{"formula": "Lu2Nb3N", "sg": "P4/nmm", "xc": "r2SCAN", "E_form [eV per atom]": -0.62}
{"formula": "TiPdCuIn", "sg": "F-43m, No. 216", "xc": "vdW-DF-cx", "E_form [eV per atom]": -0.37}
{"formula": "Y2TeSe2", "sg": "Pnma, No. 62", "xc": "rev-vdW-DF2", "E_form [eV per atom]": -1.79}
{"formula": "K2TaBr6", "sg": "Fm-3m, No. 225", "xc": "WC", "E_form [eV per atom]": -1.54}
{"formula": "Sr2Pd2Mn2Si3Ge", "sg": "C2, No. 5", "xc": "PET-OMat-S (machine-learned potential)", "E_form [eV per atom]": -0.54}
{"formula": "Cu3TlS6", "sg": "Cmmm, No. 65", "xc": "r2SCAN", "E_form [eV per atom]": 0.00}
{"formula": "Tl2Te", "sg": "P-3m1, No. 164", "experimental value": "Tl2Te (C2/c): formation enthalpy -19.2 kcal/mol (298 K)", "xc": "HSE06+D3", "E_form [eV per atom]": -0.26}
{"formula": "LaBrClI", "sg": "P-1, No. 2", "xc": "PBEsol", "E_form [eV per atom]": -2.16}
{"formula": "Yb2AlSi2", "sg": "P4/mbm", "xc": "r2SCAN", "E_form [eV per atom]": -0.65}
{"formula": "Na3PrN", "sg": "P4/nmm", "xc": "r2SCAN", "E_form [eV per atom]": -0.56}
{"formula": "kotoite-type Mg3(BO3)2", "xc": "PBE0", "E_form [eV per atom]": -2.76}
{"formula": "Ca2YZn3", "sg": "P4/mmm, No. 123", "xc": "PET-MAD-S 1.6 (machine-learned potential)", "E_form [eV per atom]": -0.30}